First-principles data

| compound | symmetry | method | remark | result |
|---|---|---|---|---|
| BiSb3Se2Te4 | R3m, no. 160 | PBE+D3(BJ) | - | unit cell volume (hexagonal axes) 903.4 Å³; number of formula units Z 3 |
| V2Rh2ZnIn | P4mm, no. 99 | DFT (PBEsol) | - | unit cell volume 88.96 Å³; number of atoms in the cell 6 |
| C2H16N4O18P2U2 | P-1, no. 2 | r2SCAN+rVV10 | - | unit cell volume (Z = 1) 446.6 Å³ |
| BVO4 | I41/amd, no. 141 | DFT-LDA | - | unit cell volume 185.0 Å³; number of atoms in the cell 24 |
| SiGe3 | I-42d, no. 122 | DFT (r2SCAN) | - | unit cell volume 352.6 Å³; number of atoms in the cell 16 |
| CrC6O6 | Pnma, no. 62 | HSE06+D3 | D3 may have made this false | unit cell volume (Z = 4) 785.2 Å³; volume per atom 15.10 Å³ |
| CdAu2F8 | C2/m, no. 12 | r2SCAN+rVV10 | - | unit cell volume 322.6 Å³; number of formula units Z 2; volume per atom 14.66 Å³ |
| NdVO4 | I41/amd, no. 141 | DFT (r2SCAN) | - | unit cell volume 349.0 Å³; number of formula units Z 4 |
| Sb3AsS6 | Pmc21, no. 26 | r2SCAN+rVV10 | - | unit cell volume (Z = 2) 480.2 Å³ |
| SrMg5Bi4 | P-3m1, no. 164 | vdW-DF | - | unit cell volume (Z = 1) 320.5 Å³ |
| GdAg24InAl6F48 | P1, no. 1 | DFT (r2SCAN) | - | unit cell volume 1060 Å³; number of atoms in the cell 80 |
| Ni5Ag2Sb | I4/mmm, no. 139 | DFT (r2SCAN) | - | unit cell volume (16 atoms) 210.3 Å³ |
| FeMn3Ni3 | R3m, no. 160 | PET-MAD-S 1.6 (machine-learned potential) | - | unit cell volume (hexagonal axes) 216.6 Å³; number of formula units Z 3 |
| MgGa2SnN4 | I-42m, no. 121 | DFT (r2SCAN) | - | unit cell volume 201.4 Å³; number of formula units Z 2 |
| Ag3PS4 | Pmn21, no. 31 | r2SCAN+rVV10 | - | unit cell volume 333.9 Å³; number of formula units Z 2 |
| TiTaRe2 | P4/mmm, no. 123 | DFT (r2SCAN) | - | unit cell volume (Z = 1) 62.36 Å³ |